First-principles data

formula  symmetry  functional  density of states at the Fermi energy [per eV per atom]
La2NiIr3Sb4  P-4m2  DFT-r2SCAN  0.64
Ir₂FeGe₄  No. 12  DFT-r2SCAN  0.31
ZnAuBa  No. 71  DFT-r2SCAN  0.58
filled skutterudite Fe₄PrSb₁₂  -  DFT-r2SCAN  0.21